First-principles data

Calculations on cubic InAuIrZr in F-43m, No. 216 with PBEsol yield a cell volume V (16 atoms) of 287.7 Å³. Calculations on monoclinic C4H8N2S2 in C2/c, No. 15 with r²SCAN+rVV10 yield a unit cell volume (Z = 4) of 591.3 Å³. With r²SCAN+D3(BJ), we obtain for monoclinic Ga5InSe6 in Cm, No. 8 a conventional cell volume of 607.7 Å³, a number of atoms in the cell of 24 and a volume per atom of 25.32 Å³. Calculations on cubic IrNbSi in F-43m, No. 216 with r2SCAN yield a volume of the conventional unit cell of 207.4 Å³ and a number of atoms in the cell of 12. With r2SCAN, we obtain for NbMo6Cr in Cmmm a volume of the conventional unit cell of 246.8 Å³, a number of formula units Z of 2 and a volume per atom of 15.42 Å³. With r²SCAN+rVV10, we obtain for monoclinic Ga4Na3KTe8 in P2, No. 3 a cell volume of 517.3 Å³ and a number of formula units Z of 1. Calculations on rhombohedral InZn5Te6 in R3m, No. 160 with r2SCAN yield a volume of the unit cell (hexagonal axes, 72 atoms) of 2093 Å³. With EAM (force field), we obtain for rhombohedral Ni6Zr7 in R-3m, No. 166 a volume of the conventional unit cell (hexagonal axes, Z = 3) of 629.4 Å³. Calculations on cubic W4RbCsO12 in F-43m, No. 216 with PBEsol yield a cell volume V of 1104 Å³, a number of formula units Z of 4 and a volume per atom of 15.34 Å³. With SevenNet-l3i5 (machine-learned potential), we obtain for rhombohedral Bi2AlGa in R3m, No. 160 a unit cell volume (hexagonal axes, 12 atoms) of 404.2 Å³ and a volume per atom of 33.68 Å³. With r2SCAN, we obtain for orthorhombic Ni3Si5P in Imm2, No. 44 a volume of the conventional unit cell (Z = 2) of 237.8 Å³ and a volume per atom of 13.21 Å³. With PBE, we obtain for monoclinic Co3PtPd2O6 in C2/m, No. 12 a volume of the unit cell (Z = 2) of 252.7 Å³. With SevenNet-0 (machine-learned potential), we obtain for rhombohedral ScMg2SbO6 in R3, No. 146 a unit cell volume (hexagonal axes, Z = 3) of 341.0 Å³ and a volume per atom of 11.37 Å³. Calculations on Mn4Fe3Se8 in P-3m1 with r2SCAN yield a unit-cell volume (Z = 1) of 291.0 Å³. With r2SCAN, we obtain for triclinic Hg2Cu4SiGeS4Se4 in P1, No. 1 a cell volume V of 338.6 Å³, a number of formula units Z of 1 and a volume per atom of 21.16 Å³. With PBEsol, we obtain for trigonal Sn2CuCoTi2 in P3m1, No. 156 a volume of the conventional unit cell of 98.48 Å³ and a number of atoms in the cell of 6. With PET-MAD-S 1.6 (machine-learned potential), we obtain for tetragonal Pd4Se in P-421c, No. 114 a cell volume of 159.2 Å³ and a number of atoms in the cell of 10. Calculations on orthorhombic Pd2P3S in Pbcn, No. 60 with r²SCAN+rVV10 yield a unit-cell volume of 835.2 Å³, a number of formula units Z of 8 and a volume per atom of 17.40 Å³. Calculations on Sc6FeAl2 in Fm-3m with r2SCAN yield a conventional cell volume (36 atoms) of 770.8 Å³. With r2SCAN, we obtain for orthorhombic RhYbGe in Pnma, No. 62 a unit cell volume (12 atoms) of 220.8 Å³. With r2SCAN, we obtain for TaAu5 in C2/m a unit-cell volume of 211.5 Å³ and a number of formula units Z of 2. Calculations on ZnVMoO4 in C2/c with r²SCAN+U yield a unit-cell volume of 316.7 Å³, a number of atoms in the cell of 28 and a volume per atom of 11.31 Å³. Calculations on orthorhombic Ba2S3 in Cmc21, No. 36 with r2SCAN yield a volume of the conventional unit cell of 598.8 Å³ and a number of atoms in the cell of 20. With HSEsol, we obtain for Mg13AlTe7Se7 in R3 a unit cell volume (hexagonal axes) of 4882 Å³ and a number of formula units Z of 6.